compound & space group & case & method & remark & result \\
\hline
Hf3Ge & P42/n & carbon interstitial & r²SCAN & - & C binding energy (one added atom) 0.70 eV; volume change on inserting one C atom 3.4 Å^3; change in total magnetization of the cell upon insertion of one C atom 0.00 μ_B \\
In3AuSr2 & Cm & (010) face, 7.3 Å thick film & HSE12 & - & electronic density of states near the Fermi level (within about 0.2 eV) 0.564 states/eV per atom \\
LaInSnGe & Pmmm & - & r²SCAN & - & mean La Bader volume 22.4 Å^3; mean In Bader volume 25.1 Å^3; mean Sn Bader volume 28.3 Å^3; mean Ge Bader volume 26.1 Å^3 \\
GeAsSe (001) with an antimony (0001) overlayer & - & - & r2SCAN+rVV10 & this method failed a lab check: work of separation & ideal work of separation (W_sep) 0.26 J m⁻² \\
bismuth oxybromide (001) on zinc telluride (100) & - & - & r2SCAN+rVV10 with HSE06 band edges & - & hole barrier from BiOBr into ZnTe -2.77 eV; electron barrier from ZnTe into BiOBr -2.01 eV \\
Nb2TiMo & P4/mmm & -0.5% uniaxial strain along [001] & GGA-PBEsol & - & electronic density of states near the Fermi level (within about 0.2 eV) 1.350 states/eV per atom; average electron speed at the Fermi level 3.986 10⁵ m/s; ΔE vs. the undeformed cell 0.392 meV per atom; uniaxial stress (+ tensile, − compressive) -0.763 GPa \\
Sc2Sn2O7 & P21/m & - & r2SCAN+rVV10 & - & K0 66 GPa \\
L10 AlMn & - & double counting: fixed, bands: r2scan, kelvin: 600, wavelength: 5000 & r2SCAN+DMFT at 600 K with a fixed double counting & - & paramagnetic gap from the DMFT optics calculation 0.0 eV; DMFT reflectance at 5000 nm 83 %; solar absorptance αs of a planar surface (DMFT) 44 % \\
calcium zirconate (010) on strontium oxide (100) & - & - & r2SCAN+rVV10 with HSE06 band edges & - & hole barrier from CaZrO3 into SrO -0.04 eV; electron barrier from SrO into CaZrO3 0.82 eV \\
Cd2RbBO3Br2 & R32 & - & LDA & - & lowest ω_opt(Γ) (< 0 if imaginary) 21.42 cm^-1 \\
Sn2GeTe4 & P-1 & neutral krypton interstitial, 35 atoms/cell & r²SCAN & - & electronic density of states near the Fermi level (within about 0.4 eV) 0.400 states/eV per atom \\
Mo3B2 & P4/mbm & - & r²SCAN & - & total magnetic moment per atom 0.00 μ_B/atom \\